PBEsol+D3 run on MgAl₄O₇ in C2/c, no. 15, neutral interstitial Al, 48-atom cell, μ_i = μ_i(pure element) (remark: doubtful: it includes the strain energy of another functional's geometry) finished: E_f = 3.76 eV
r2SCAN meta-GGA run on magnesium zirconium trioxide in R3c, no. 161, neutral missing O atom, O-rich finished: E_f = 7.14 eV
optB88-vdW run on MgCdZn₃O₅ in Cm, no. 8, neutral missing O atom (site 5 of 5), 30-atom cell, μ_i = μ_i(pure element) (remark: doubtful: it includes the strain energy of another functional's geometry) finished: E_f = 3.66 eV
DFT (PBEsol) run on TiNbMo₂ in Fm3̄m, no. 225, neutral Ti-on-Nb antisite defect, 32-atom cell, μ_i = μ_i(pure element) finished: E_f = 0.20 eV
r2SCAN meta-GGA run on RbAgPtF₆ in P312, no. 149, neutral interstitial Ag, 27-atom cell, μ_i = μ_i(pure element) finished: E_f = 1.51 eV
HSE06 hybrid DFT run on Sr₃Zn₈Ga₃ in P1̄, no. 2, neutral missing Zn atom (9-fold site), 28-atom cell, μ_i = μ_i(pure element) (remark: doubtful: it includes the strain energy of another functional's geometry) finished: E_f = 0.55 eV
DFT (PBEsol) run on Zr₅C₄N in C2/m, no. 12, neutral missing Zr atom (site 1 of 3), 30-atom cell, μ_i = μ_i(pure element) (remark: doubtful: it relaxed to a cell whose proportions differ from the given one's by over 8%) finished: E_f = 9.73 eV
PET-MAD-S 1.6 (machine-learned potential) run on Mo2Re2S5Te3 in Pm, neutral Te vacancy (site 3 of 3), 48-atom cell, from the pure elements (remark: doubtful: it includes the strain energy of another functional's geometry) finished: E_f = 0.54 eV
HSE06 hybrid DFT run on LaCuPdSb2 in P4/nmm, neutral Cu-on-Sb antisite (4-fold site), 40-atom cell, from the pure elements (remark: doubtful: it includes the strain energy of another functional's geometry) finished: E_f = 0.38 eV
BEEF-vdW run on RbK₃Na₂As₂ in P3m1, no. 156, neutral H interstitial, 32-atom cell, μ_i = μ_i(pure element) (remark: doubtful: it includes the strain energy of another functional's geometry) finished: E_f = 0.29 eV
r2SCAN meta-GGA run on Cu₂VO₄ in I4₁/amd, no. 141, neutral missing O atom, O-rich finished: E_f = 3.64 eV
r2SCAN meta-GGA run on BaAu₅ in P6/mmm, no. 191, neutral missing Ba atom, Ba-rich finished: E_f = 3.20 eV